Task: estimate the PBEsol result for FeCo5Ga6 (Immm).
Answer: volume of the conventional unit cell (Z = 2) 279.2 Å³

Q: What does AM05+U give for monoclinic CdZn3S2Te2 (Pm)?
A: The unit cell volume is 196.1 Å³ and the number of formula units Z is 1.

Task: estimate the SCAN+rVV10 result for Mg2PtAg (P4/mmm).
Answer: conventional cell volume 64.48 Å³ and number of formula units Z 1

Q: What does r2SCAN give for orthorhombic EuIrGe (Pnma)?
A: The unit cell volume (Z = 4) is 236.0 Å³ and the volume per atom is 19.67 Å³.

Task: estimate the r2SCAN result for trigonal PdCu2Te6 (P-31m).
Answer: unit cell volume (9 atoms) 216.5 Å³

Q: What does r2SCAN give for rhombohedral Sr3Th3PuN8 (R-3m)?
A: The volume of the conventional unit cell (hexagonal axes, 45 atoms) is 836.1 Å³ and the volume per atom is 18.58 Å³.

Task: estimate the rev-vdW-DF2 result for hexagonal InBN2 (P-6m2).
Answer: unit cell volume (4 atoms) 48.04 Å³ and volume per atom 12.01 Å³

Q: What does LDA give for NbRuIrCo (Pmmm)?
A: The cell volume (4 atoms) is 52.92 Å³ and the volume per atom is 13.23 Å³.

Q: What does r2SCAN give for tetragonal ZrPtO4 (I4_1md)?
A: The unit cell volume is 287.9 Å³ and the number of formula units Z is 4.

Q: What does PBEsol give for tetragonal CrTa2CN2 (I4/mmm)?
A: The unit-cell volume is 122.4 Å³, the number of atoms in the cell is 12 and the volume per atom is 10.20 Å³.

Q: What does r2SCAN give for alpha-MgH2 (P4_2/mnm)?
A: The unit cell volume (Z = 2) is 60.38 Å³ and the volume per atom is 10.06 Å³.

Task: estimate the PET-MAD-S 1.6 (machine-learned potential) result for rhombohedral CdAg (R-3m).
Answer: cell volume (hexagonal axes, Z = 3) 112.6 Å³ and volume per atom 18.76 Å³

Task: estimate the LDA result for AlN (Fm-3m).
Answer: cell volume 64.92 Å³, number of formula units Z 4 and volume per atom 8.114 Å³

Q: What does SOGGA11 give for cubic ZrAuCuAl (F-43m)?
A: The unit cell volume is 272.5 Å³, the number of atoms in the cell is 16 and the volume per atom is 17.03 Å³.

Task: estimate the PBEsol result for trigonal CrVTiN3 (P3m1) (remark: not the ground state).
Answer: conventional cell volume 52.27 Å³, number of atoms in the cell 6 and volume per atom 8.712 Å³

Task: estimate the r2SCAN result for rhombohedral Sr3U4N9 (R3).
Answer: conventional cell volume (hexagonal axes, Z = 3) 789.1 Å³